Calculated properties

C6H12CaMnO12 (space group C2/c, monoclinic) / hybrid DFT (HSE06) / calculated bandgap in the monolayer limit 4.87 eV
MgAl2Se4 (space group R-3m, rhombohedral) / hybrid DFT (HSE06) / calculated bandgap in the monolayer limit 2.25 eV
C (space group Immm) / hybrid DFT (HSE06) / calculated bandgap in the monolayer limit 1.53 eV
SiSe (space group Imma) / hybrid DFT (HSE06) / calculated bandgap in the monolayer limit 0.85 eV
YBiS3 (space group P21/m, monoclinic) / hybrid DFT (HSE06) / calculated bandgap in the monolayer limit 2.45 eV
PbSnBrCl3 (space group Cmcm, orthorhombic) / hybrid DFT (HSE06) / calculated bandgap in the monolayer limit 3.11 eV
CaCr2F12 (space group P-1, triclinic) / hybrid DFT (HSE06) / calculated bandgap in the monolayer limit 2.95 eV